With r²SCAN, we obtain for a Gd dopant on a Sc site (GdSc) in thortveitite (Sc₂Si₂O₇) in C2/m, monoclinic (1 in 8) a M_tot per cell of 7 μB and a highest spin moment of any atom of 6.752 μB.

With r²SCAN, we obtain for a neutral In vacancy (VIn) (site 2 of 5) in In₅Ga₂As₇ in R3m, rhombohedral (42-atom cell) (remark: doubtful: the moment doesn't fit the electron count, so bands are partly filled on this k-mesh) a M_tot per cell of 0.555 μB and a highest spin moment of any atom of 0.126 μB.

Calculations on a neutral Co vacancy (VCo) in CoCu₆Al in P4/mmm, tetragonal (32-atom cell) with GGA-PBEsol (remark: doubtful) yield a M_tot per cell of 0.432 μB.

Calculations on a neutral Np vacancy (VNp) in rocksalt NpN (32-atom cell) with PBEsol+D4 (remark: doubtful) yield a M_tot per cell of 41.01 μB.

With r²SCAN, we obtain for a Lu dopant on a Nb site (LuNb) in InNbO₄ in P2/c, monoclinic (12.5% Lu) a M_tot per cell of 2 μB and a highest spin moment of any atom of 0.672 μB.

With LDA, we obtain for a neutral In vacancy (site 7 of 7) in In7GaSe8 in P3m1 (48-atom cell) (remark: doubtful) a M_tot per cell of 0.333 μB and a highest spin moment of any atom of 0.032 μB.

With LDA+U, we obtain for a Ga dopant on a Ni site (GaNi) in Rb₂CaNiF₆ in Fm3̄m, cubic (1 in 4) a M_tot per cell of 5 μB and a highest spin moment of any atom of 1.575 μB.

Calculations on F substituting for O (site 2 of 3) in LiTaO3 in P-1 (1 in 18) with r²SCAN yield a M_tot per cell of 1 μB and a highest spin moment of any atom of 0.212 μB.

Calculations on a neutral O vacancy (3-fold site) in Cs2U2O7 in C2/m (33-atom cell) with GGA-PBEsol (remark: doubtful) yield a M_tot per cell of 2 μB.

With LDA, we obtain for P substituting for S (site 4 of 4) in MnSb2S4 in P-1 (1 in 16) (remark: not the ground state) a M_tot per cell of 19 μB and a highest spin moment of any atom of 4.061 μB.

With GGA-PBEsol, we obtain for Sn substituting for Sb (4-fold site) in Ba3Mg2Cu2Sb4 in P-3m1 (1 in 16) (remark: doubtful: the moment doesn't fit the electron count, so bands are partly filled on this k-mesh) a M_tot per cell of 0.525 μB and a highest spin moment of any atom of 0.095 μB.

Calculations on Ge substituting for Al (next to 3 P and 1 Sb) in Ga2Al2P3Sb in P3m1 (12.5% Ge) with LDA (remark: doubtful: the moment doesn't fit the electron count, so bands are partly filled on this k-mesh) yield a M_tot per cell of 0.510 μB and a highest spin moment of any atom of 0.078 μB.

Calculations on neutral antisite Zn on the Hf sublattice (ZnHf) in MgZnHfO₄ in Imma, orthorhombic (28-atom cell) with r²SCAN yield a M_tot per cell of 2 μB and a highest spin moment of any atom of 0.275 μB.

With r²SCAN+rVV10, we obtain for a Mn dopant on a Cu site (MnCu) in Ba₂ThCu₂S₅ in C2/m, monoclinic (1 in 6) a M_tot per cell of 4 μB and a highest spin moment of any atom of 3.939 μB.

With WC, we obtain for a K dopant on a Ba site (KBa) in BaLa₂S₄ in I4̄2d, tetragonal (1 in 4) (remark: doubtful) a M_tot per cell of 0.376 μB and a highest spin moment of any atom of 0.038 μB.

Calculations on a Sb dopant on a Te site (SbTe) (4-fold site) in K₆InTe₄Cl in P6₃mc, hexagonal (1 in 8) with LDA yield a M_tot per cell of 1 μB and a highest spin moment of any atom of 0.249 μB.

Calculations on a vanadium dopant on a Ti site in SrTiF₆ in Fm3̄m, cubic (1 in 4) with LDA+U yield a M_tot per cell of 1.001 μB and a highest spin moment of any atom of 1.060 μB.

Calculations on neutral antisite Ca on the In sublattice (CaIn) in double perovskite Ca₂OsInO₆ (40-atom cell) with AM05 (remark: not the ground state) yield a M_tot per cell of 11 μB and a highest spin moment of any atom of 1.739 μB.

Calculations on a Pd dopant on an Al site (PdAl) in rhombohedral perovskite LaAlO₃ (1 in 8) with r²SCAN yield a M_tot per cell of 1 μB and a highest spin moment of any atom of 0.651 μB.